Computed values

With r2SCAN, we obtain for cubic palladium copper arsenide (Pd2CuAs) (Fm-3m) a Fermi-level DOS projected onto Pd 4d orbitals (per eV per Pd atom) of 0.32, a Fermi-level DOS projected onto Cu 3d orbitals (per eV per Cu atom) of 0.12, a Fermi-level DOS projected onto As 4s orbitals (per eV per As atom) of 0.048 and a Fermi-level DOS projected onto As 4p orbitals (per eV per As atom) of 0.49.
Calculations on Sr2Pt4In3 (Cmce) with r2SCAN yield a Fermi-level DOS projected onto Sr 4d orbitals (per eV per Sr atom) of 0.33, a Fermi-level DOS projected onto Pt 5d orbitals (per eV per Pt atom) of 0.22, a Fermi-level DOS projected onto In 5s orbitals (per eV per In atom) of 0.072 and a Fermi-level DOS projected onto In 5p orbitals (per eV per In atom) of 0.39.
Calculations on monoclinic Yb2YSbO6 (P21/c) with r2SCAN yield a Fermi-level DOS projected onto Yb 5d orbitals (per eV per Yb atom) of 0.004, a Fermi-level DOS projected onto Yb 4f orbitals (per eV per Yb atom) of 1.13, a Fermi-level DOS projected onto Y 4d orbitals (per eV per Y atom) of 0.008, a Fermi-level DOS projected onto Sb 5s orbitals (per eV per Sb atom) of 0.010, a Fermi-level DOS projected onto Sb 5p orbitals (per eV per Sb atom) of 0.001 and a Fermi-level DOS projected onto O 2p orbitals (per eV per O atom) of 0.004.
Calculations on monoclinic barium rhodium carbide (Ba3RhC4) (C2/m) with r2SCAN yield a Fermi-level DOS projected onto Ba 5d orbitals (per eV per Ba atom) of 0.67, a Fermi-level DOS projected onto Rh 4d orbitals (per eV per Rh atom) of 0.15 and a Fermi-level DOS projected onto C 2p orbitals (per eV per C atom) of 0.20.
With r2SCAN, we obtain for trigonal Pd2SbTe3 (P-3m1) a Fermi-level DOS projected onto Pd 4d orbitals (per eV per Pd atom) of 0.28, a Fermi-level DOS projected onto Sb 5s orbitals (per eV per Sb atom) of 0.045, a Fermi-level DOS projected onto Sb 5p orbitals (per eV per Sb atom) of 0.66, a Fermi-level DOS projected onto Te 5s orbitals (per eV per Te atom) of 0.034 and a Fermi-level DOS projected onto Te 5p orbitals (per eV per Te atom) of 0.46.
Calculations on monoclinic manganese iron selenide (Mn2FeSe4) (C2/m) with r2SCAN yield a Fermi-level DOS projected onto Mn 3d orbitals (per eV per Mn atom) of 0.19, a Fermi-level DOS projected onto Fe 3d orbitals (per eV per Fe atom) of 0.52 and a Fermi-level DOS projected onto Se 4p orbitals (per eV per Se atom) of 0.27.
Calculations on orthorhombic lanthanum palladium silicide (La2Pd3Si) (Pmm2) with r2SCAN yield a Fermi-level DOS projected onto La 5d orbitals (per eV per La atom) of 0.60, a Fermi-level DOS projected onto La 4f orbitals (per eV per La atom) of 0.086, a Fermi-level DOS projected onto Pd 4d orbitals (per eV per Pd atom) of 0.18 and a Fermi-level DOS projected onto Si 3p orbitals (per eV per Si atom) of 0.74.
Calculations on triclinic molybdenum sulfide (Mo3S4) (P-1) with r2SCAN yield a Fermi-level DOS projected onto Mo 4d orbitals (per eV per Mo atom) of 0.50 and a Fermi-level DOS projected onto S 3p orbitals (per eV per S atom) of 0.063.
With r2SCAN, we obtain for monoclinic Ir-Zn compound IrZn13 (C2/m) a Fermi-level DOS projected onto Ir 5d orbitals (per eV per Ir atom) of 0.24 and a Fermi-level DOS projected onto Zn 3d orbitals (per eV per Zn atom) of 0.005.
Calculations on monoclinic Ru-Rh-Pt compound RuRh2Pt3 (P21/m) with r2SCAN yield a Fermi-level DOS projected onto Ru 4d orbitals (per eV per Ru atom) of 1.56, a Fermi-level DOS projected onto Rh 4d orbitals (per eV per Rh atom) of 1.39 and a Fermi-level DOS projected onto Pt 5d orbitals (per eV per Pt atom) of 0.98.
Calculations on hexagonal sodium palladium silicide (NaPd6Si4) (P-6m2) with r2SCAN yield a Fermi-level DOS projected onto Pd 4d orbitals (per eV per Pd atom) of 0.16 and a Fermi-level DOS projected onto Si 3p orbitals (per eV per Si atom) of 0.35.
Calculations on hexagonal Y-Mg-Pt-Zn compound Y3Mg3PtZn2 (P-62m) with r2SCAN yield a Fermi-level DOS projected onto Y 4d orbitals (per eV per Y atom) of 1.97, a Fermi-level DOS projected onto Pt 5d orbitals (per eV per Pt atom) of 0.25 and a Fermi-level DOS projected onto Zn 3d orbitals (per eV per Zn atom) of 0.018.
Calculations on monoclinic Ta-W compound TaW5 (C2/m) with r2SCAN yield a Fermi-level DOS projected onto Ta 5d orbitals (per eV per Ta atom) of 0.28 and a Fermi-level DOS projected onto W 5d orbitals (per eV per W atom) of 0.27.
Calculations on rhombohedral silver titanium sulfide (Ag3Ti3S8) (R-3m) with r2SCAN yield a Fermi-level DOS projected onto Ag 4d orbitals (per eV per Ag atom) of 0.28, a Fermi-level DOS projected onto Ti 3d orbitals (per eV per Ti atom) of 0.25 and a Fermi-level DOS projected onto S 3p orbitals (per eV per S atom) of 0.37.
Calculations on orthorhombic Sc-Mg-Cu compound Sc3Mg2Cu2 (Cmmm) with r2SCAN yield a Fermi-level DOS projected onto Sc 3d orbitals (per eV per Sc atom) of 1.38 and a Fermi-level DOS projected onto Cu 3d orbitals (per eV per Cu atom) of 0.081.
With r2SCAN, we obtain for hexagonal Sr-Pd-Au-In compound SrPd3AuIn (P-6m2) a Fermi-level DOS projected onto Sr 4d orbitals (per eV per Sr atom) of 0.25, a Fermi-level DOS projected onto Pd 4d orbitals (per eV per Pd atom) of 0.18, a Fermi-level DOS projected onto Au 5d orbitals (per eV per Au atom) of 0.083, a Fermi-level DOS projected onto In 5s orbitals (per eV per In atom) of 0.063 and a Fermi-level DOS projected onto In 5p orbitals (per eV per In atom) of 0.49.
Calculations on orthorhombic Ca-Pt-Sn compound Ca2Pt4Sn3 (Cmce) with r2SCAN yield a Fermi-level DOS projected onto Ca 3d orbitals (per eV per Ca atom) of 0.26, a Fermi-level DOS projected onto Pt 5d orbitals (per eV per Pt atom) of 0.31, a Fermi-level DOS projected onto Sn 5s orbitals (per eV per Sn atom) of 0.082 and a Fermi-level DOS projected onto Sn 5p orbitals (per eV per Sn atom) of 0.42.
With r2SCAN, we obtain for tetragonal Pd-Ag compound Pd2Ag (I4/mmm) a Fermi-level DOS projected onto Pd 4d orbitals (per eV per Pd atom) of 0.94 and a Fermi-level DOS projected onto Ag 4d orbitals (per eV per Ag atom) of 0.088.
With r2SCAN, we obtain for HfTa3Ni2 (Fmm2) a Fermi-level DOS projected onto Hf 5d orbitals (per eV per Hf atom) of 0.90, a Fermi-level DOS projected onto Ta 5d orbitals (per eV per Ta atom) of 1.05 and a Fermi-level DOS projected onto Ni 3d orbitals (per eV per Ni atom) of 0.41.
With r2SCAN, we obtain for FeNiP (P-62m) a Fermi-level DOS projected onto Fe 3d orbitals (per eV per Fe atom) of 0.79, a Fermi-level DOS projected onto Ni 3d orbitals (per eV per Ni atom) of 0.25 and a Fermi-level DOS projected onto P 3p orbitals (per eV per P atom) of 0.12.
Calculations on Y3InC3 (Pmma) with r2SCAN yield a Fermi-level DOS projected onto Y 4d orbitals (per eV per Y atom) of 0.37, a Fermi-level DOS projected onto In 5s orbitals (per eV per In atom) of 0.022, a Fermi-level DOS projected onto In 5p orbitals (per eV per In atom) of 0.26 and a Fermi-level DOS projected onto C 2p orbitals (per eV per C atom) of 0.15.
With r2SCAN, we obtain for Chevrel-phase PrMo6Se8 a Fermi-level DOS projected onto Pr 5d orbitals (per eV per Pr atom) of 0.25, a Fermi-level DOS projected onto Mo 4d orbitals (per eV per Mo atom) of 0.90 and a Fermi-level DOS projected onto Se 4p orbitals (per eV per Se atom) of 0.30.
Calculations on monoclinic Ba-Pt-Ag compound Ba2PtAg2 (C2/m) with r2SCAN yield a Fermi-level DOS projected onto Ba 5d orbitals (per eV per Ba atom) of 0.53, a Fermi-level DOS projected onto Pt 5d orbitals (per eV per Pt atom) of 0.16 and a Fermi-level DOS projected onto Ag 4d orbitals (per eV per Ag atom) of 0.029.
Calculations on tetragonal La-Pd-Zn compound La2Pd5Zn (I4mm) with r2SCAN yield a Fermi-level DOS projected onto La 5d orbitals (per eV per La atom) of 0.64, a Fermi-level DOS projected onto La 4f orbitals (per eV per La atom) of 0.098, a Fermi-level DOS projected onto Pd 4d orbitals (per eV per Pd atom) of 0.25 and a Fermi-level DOS projected onto Zn 3d orbitals (per eV per Zn atom) of 0.005.
With r2SCAN, we obtain for tetragonal La-Zn-Ga compound La5ZnGa2 (I4/mcm) a Fermi-level DOS projected onto La 5d orbitals (per eV per La atom) of 1.03, a Fermi-level DOS projected onto La 4f orbitals (per eV per La atom) of 0.10, a Fermi-level DOS projected onto Zn 3d orbitals (per eV per Zn atom) of 0.013, a Fermi-level DOS projected onto Ga 4s orbitals (per eV per Ga atom) of 0.029 and a Fermi-level DOS projected onto Ga 4p orbitals (per eV per Ga atom) of 0.40.
Calculations on Sc6Se2S3 (C2/m) with r2SCAN yield a Fermi-level DOS projected onto Sc 3d orbitals (per eV per Sc atom) of 0.75, a Fermi-level DOS projected onto Se 4p orbitals (per eV per Se atom) of 0.053 and a Fermi-level DOS projected onto S 3p orbitals (per eV per S atom) of 0.034.
Calculations on tetragonal Sc-Mg-Rh compound Sc3MgRh2 (P4/mmm) with r2SCAN yield a Fermi-level DOS projected onto Sc 3d orbitals (per eV per Sc atom) of 0.48 and a Fermi-level DOS projected onto Rh 4d orbitals (per eV per Rh atom) of 0.41.
With r2SCAN, we obtain for monoclinic Pt-Ag compound Pt5Ag7 (Pm) a Fermi-level DOS projected onto Pt 5d orbitals (per eV per Pt atom) of 0.63 and a Fermi-level DOS projected onto Ag 4d orbitals (per eV per Ag atom) of 0.050.
With r2SCAN, we obtain for tetragonal Y-Ru-In compound Y4Ru3In (P4/mmm) a Fermi-level DOS projected onto Y 4d orbitals (per eV per Y atom) of 0.41, a Fermi-level DOS projected onto Ru 4d orbitals (per eV per Ru atom) of 0.47, a Fermi-level DOS projected onto In 5s orbitals (per eV per In atom) of 0.058 and a Fermi-level DOS projected onto In 5p orbitals (per eV per In atom) of 0.45.
With r2SCAN, we obtain for hexagonal Ta-Ni-Al compound Ta2Ni3Al (P63/mmc) a Fermi-level DOS projected onto Ta 5d orbitals (per eV per Ta atom) of 1.32, a Fermi-level DOS projected onto Ni 3d orbitals (per eV per Ni atom) of 0.76 and a Fermi-level DOS projected onto Al 3p orbitals (per eV per Al atom) of 0.36.
With r2SCAN, we obtain for tetragonal Nb-V-Rh compound Nb6VRh (I4/mmm) a Fermi-level DOS projected onto Nb 4d orbitals (per eV per Nb atom) of 0.58, a Fermi-level DOS projected onto V 3d orbitals (per eV per V atom) of 1.12 and a Fermi-level DOS projected onto Rh 4d orbitals (per eV per Rh atom) of 0.31.
Calculations on tetragonal Sc-Au-Zn compound Sc5Au4Zn (P4/mmm) with r2SCAN yield a Fermi-level DOS projected onto Sc 3d orbitals (per eV per Sc atom) of 0.79, a Fermi-level DOS projected onto Au 5d orbitals (per eV per Au atom) of 0.090 and a Fermi-level DOS projected onto Zn 3d orbitals (per eV per Zn atom) of 0.013.